Simulation summary

Within r2SCAN, YSc$_3$ (P6$_3$/mmc) is found to have an average net Bader charge per Y atom of 0.62 e and an average net Bader charge per Sc atom of -0.17 e.
Within r2SCAN+U, Cr$_2$(PO$_4$)$_3$ (R$\bar{3}$) is found to have an average net Bader charge per Cr atom of 2.25 e, an average net Bader charge per P atom of 3.91 e and an average net Bader charge per O atom of -1.35 e.
SrMnRhP2 (I-4m2) was studied in r2SCAN, where its average net Bader charge per Sr atom equals 1.44 e, its average net Bader charge per Mn atom equals 0.80 e, its average net Bader charge per Rh atom equals -0.39 e and its average net Bader charge per P atom equals -0.93 e.
Lu$_3$Y$_{13}$O$_{24}$ (C2) was studied in r2SCAN, where its average net Bader charge per Lu atom equals 2.18 e, its average net Bader charge per Y atom equals 2.21 e and its average net Bader charge per O atom equals -1.47 e.
Within r2SCAN, RhPd$_2$Sb$_4$ (C2/m) is found to have an average net Bader charge per Rh atom of -0.55 e, an average net Bader charge per Pd atom of -0.47 e and an average net Bader charge per Sb atom of 0.38 e.
Co$_4$CuGa$_{11}$ (P2/m) was studied in r2SCAN, where its average net Bader charge per Co atom equals -0.59 e, its average net Bader charge per Cu atom equals -0.12 e and its average net Bader charge per Ga atom equals 0.23 e.
In$_2$Ga$_3$As$_3$S$_3$ (Pmm2) was studied in r2SCAN+rVV10, where its average net Bader charge per In atom equals 1.21 e, its average net Bader charge per Ga atom equals 0.86 e, its average net Bader charge per As atom equals -0.78 e and its average net Bader charge per S atom equals -0.88 e.
Within r2SCAN, Mg$_2$Ag$_7$Sn$_2$Sb (Cmmm) is found to have an average net Bader charge per Mg atom of 1.55 e, an average net Bader charge per Ag atom of -0.31 e, an average net Bader charge per Sn atom of -0.43 e and an average net Bader charge per Sb atom of -0.05 e.
Within r2SCAN, ZrTi$_3$In$_2$N$_2$ (P3m1) is found to have an average net Bader charge per Zr atom of 1.29 e, an average net Bader charge per Ti atom of 1.44 e, an average net Bader charge per In atom of -0.86 e and an average net Bader charge per N atom of -1.95 e.
Within r2SCAN+rVV10, CdCl$_2$·H$_2$O (Cmcm) is found to have an average net Bader charge per Cd atom of 1.25 e, an average net Bader charge per O atom of -1.23 e, an average net Bader charge per H atom of 0.63 e and an average net Bader charge per Cl atom of -0.64 e.
Within r2SCAN+rVV10, Y$_3$Ag$_3$ZrSe$_8$ (R$\bar{3}$m) is found to have an average net Bader charge per Ag atom of 0.44 e, an average net Bader charge per Y atom of 1.95 e, an average net Bader charge per Zr atom of 2.10 e and an average net Bader charge per Se atom of -1.16 e.
Gd$_3$NbO$_7$ (P$\bar{1}$) was studied in r2SCAN, where its average net Bader charge per Gd atom equals 2.17 e, its average net Bader charge per Nb atom equals 2.90 e and its average net Bader charge per O atom equals -1.34 e.
Ca$_2$MgWN$_4$ (Pmn2$_1$) was studied in r2SCAN, where its average net Bader charge per Ca atom equals 1.49 e, its average net Bader charge per Mg atom equals 1.70 e, its average net Bader charge per W atom equals 2.41 e and its average net Bader charge per N atom equals -1.77 e.
Within r2SCAN+rVV10, La$_8$Ir$_3$PtTe$_4$ (R$\bar{3}$m) is found to have an average net Bader charge per La atom of 1.53 e, an average net Bader charge per Ir atom of -1.85 e, an average net Bader charge per Pt atom of -1.66 e and an average net Bader charge per Te atom of -1.26 e.
Ba$_2$Pt$_5$Ag$_5$ (Pmmm) was studied in r2SCAN, where its average net Bader charge per Ba atom equals 1.37 e, its average net Bader charge per Pt atom equals -0.56 e and its average net Bader charge per Ag atom equals 0.01 e.
VSe$_4$I (C2/c) was studied in r2SCAN+rVV10, where its average net Bader charge per V atom equals 1.38 e, its average net Bader charge per Se atom equals -0.31 e and its average net Bader charge per I atom equals -0.15 e.